DFT results

formula	space group	case	method	remark	H$_{2}$ dissociation barrier starting from the gas-phase molecule at the r2SCAN level [eV]	r2SCAN dissociative adsorption energy of H$_{2}$ (adjacent fragments) [eV]	r2SCAN saddle-point energy for H$_{2}$ dissociation [eV]
Pd$_{3}$BaLi$_{9}$	C2/m, No. 12	(001) slab	r2SCAN	on the second side of (001), next to Li and Pd	0.218	-1.11	0.22